Mn2ScTaO6 (space group No. 14)
functional: r2SCAN+U
net moment: 0.0 μB per atom

Sc2FeIrGa4 (space group No. 38)
functional: r²SCAN
energy of formation: -0.6 eV per atom

NaZn2AlTe4 (space group No. 121)
functional: r2SCAN+rVV10
electron mass (in the ab plane): 0.16 m_e
electron mass (along c): 0.19 m_e

Dy2RhGa3 (space group Cm)
functional: r²SCAN
density: 9.04 g/cm³
energy above competing phases: 43 meV/atom
states at Fermi level: 0.55 per eV per atom